Computed values

Compound & Symmetry & Functional & Result \\
\hline
Ti2VSi6 & C222 & r²SCAN & resistivity–mean free path product along the worst axis 21.9 ×10⁻¹⁶ Ω m² \\
SrAu2ZnGe & Imm2 & r²SCAN & D(E_F) with spin-orbit interaction 0.37 per eV per atom \\